At the r²SCAN level, the Hf-Rh-Zn compound Hf2Rh3Zn (space group P-3m1, trigonal) shows a Re(ε) at 633 nm of 0.76 and an imaginary permittivity ε″ at 633 nm of 13.

At the r²SCAN level, the Mg-Zr-Ir compound Mg3ZrIr4 (space group P4/mmm, tetragonal) shows a Re(ε) at 633 nm of -0.77 and an imaginary permittivity ε″ at 633 nm of 25.

According to r²SCAN, PrPd2Al (space group Pnma) has a Re(ε) at 633 nm of -2.9 and an imaginary permittivity ε″ at 633 nm of 19.

According to r²SCAN, the Ca-Ir-Zn-Al compound CaIrZnAl (space group Cmc21, orthorhombic) has a Re(ε) at 633 nm of -2.3 and an imaginary permittivity ε″ at 633 nm of 17.

According to r²SCAN, the lanthanum nickel antimonide La3Ni4Sb4 (space group Immm, orthorhombic) has a Re(ε) at 633 nm of 2.2 and an imaginary permittivity ε″ at 633 nm of 13.

According to r²SCAN, the Sc-Au-In compound ScAuIn2 (space group I4/mmm, tetragonal) has a Re(ε) at 633 nm of -14 and an imaginary permittivity ε″ at 633 nm of 25.

According to r²SCAN, the palladium gold telluride Pd8AuTe2 (space group C2/m, monoclinic) has a Re(ε) at 633 nm of -7.4 and an imaginary permittivity ε″ at 633 nm of 20.

According to r²SCAN, Hf3Ti3CoTe2 (space group P-62m) has a Re(ε) at 633 nm of -2.6 and an imaginary permittivity ε″ at 633 nm of 21.

According to r²SCAN, the yttrium niobium ruthenium boride Y2NbRu5B2 (space group P4/mbm, tetragonal) has a Re(ε) at 633 nm of 13 and an imaginary permittivity ε″ at 633 nm of 19.

At the r²SCAN level, the Mg-Nb-Pd compound Mg4NbPd5 (space group P4/mmm, tetragonal) shows a Re(ε) at 633 nm of -11 and an imaginary permittivity ε″ at 633 nm of 17.

At the r²SCAN level, Ca2PtGe2 (space group P4/mbm) shows a Re(ε) at 633 nm of 5.9 and an imaginary permittivity ε″ at 633 nm of 12.

According to r²SCAN, LaPdAgSi2 (space group I-4m2) has a Re(ε) at 633 nm of 0.06 and an imaginary permittivity ε″ at 633 nm of 13.

According to r²SCAN, the Ca-Ag-Zn compound Ca3Ag8Zn3 (space group Immm, orthorhombic) has a Re(ε) at 633 nm of -17 and an imaginary permittivity ε″ at 633 nm of 9.1.

According to r²SCAN, the iron cobalt nickel nitride FeCo2NiN (space group P4/mmm, tetragonal) has a Re(ε) at 633 nm of 1.1 and an imaginary permittivity ε″ at 633 nm of 19.

According to r²SCAN, the palladium indium oxide Pd2InO4 (space group I41/a, tetragonal) has a Re(ε) at 633 nm of 5.7 and an imaginary permittivity ε″ at 633 nm of 3.0.

At the r²SCAN level, Ti3TaIr2 (space group P4/mmm) shows a Re(ε) at 633 nm of 0.78 and an imaginary permittivity ε″ at 633 nm of 21.